Formula & Space group & Theory & Result \\
\hline
Fr₂LiEuCl₆ & Fm3̄m & r²SCAN+rVV10 & highest NQR line (Cl) 4.50 MHz \\
K₂LaAtO₆ & Fm3̄m & r2SCAN meta-GGA & highest NQR line (O) 2.62 MHz \\
GdCu3Mn4O12 & Im-3 & r²SCAN+U & highest NQR line (O) 1.34 MHz \\
LiTl₂ScCl₆ & Fm3̄m & r²SCAN+rVV10 & highest NQR line (Cl) 4.54 MHz \\
NaBa₂TcH₆ & Fm3̄m & r2SCAN meta-GGA & highest NQR line (H) 0.043 MHz \\